Simulation summary

Rb2BaCeS4 (Imma) by r2SCAN+rVV10 => distance between the nearest cerium and sulfur atoms 2.70 Å, distance between the nearest barium and sulfur atoms 3.11 Å, distance between the nearest rubidium and sulfur atoms 3.23 Å
hexagonal TaNbGaC (P6̄m2) by r²SCAN => distance between the nearest tantalum and carbon atoms 2.17 Å, distance between the nearest niobium and carbon atoms 2.19 Å, distance between the nearest tantalum and gallium atoms 2.81 Å, distance between the nearest niobium and gallium atoms 2.83 Å
Zn2In2S5 (P63mc) by r2SCAN+rVV10 => distance between the nearest zinc and sulfur atoms 2.23 Å, distance between the nearest indium and sulfur atoms 2.45 Å
monoclinic YMgB₅O₁₀ (P2₁/c) by r²SCAN => distance between the nearest boron and oxygen atoms 1.34 Å, distance between the nearest magnesium and oxygen atoms 2.05 Å, distance between the nearest yttrium and oxygen atoms 2.26 Å
tetragonal Y₁₂Ru₃In₂ (I4/mmm) by r²SCAN => distance between the nearest yttrium and ruthenium atoms 2.84 Å, distance between the nearest yttrium and indium atoms 3.10 Å
orthorhombic K₁₄ZnGe₁₆ (Pmn2₁) by r²SCAN => nearest-neighbour Ge–Ge distance 2.48 Å, distance between the nearest zinc and germanium atoms 2.56 Å, distance between the nearest potassium and germanium atoms 3.30 Å, distance between the nearest potassium and zinc atoms 3.31 Å
RbKCeF6 (P-31c) by r²SCAN => distance between the nearest cerium and fluorine atoms 2.17 Å, distance between the nearest potassium and fluorine atoms 2.66 Å, distance between the nearest rubidium and fluorine atoms 2.83 Å
K2Np2S5 (Cmce) by r²SCAN => distance between the nearest neptunium and sulfur atoms 2.70 Å, distance between the nearest potassium and sulfur atoms 3.14 Å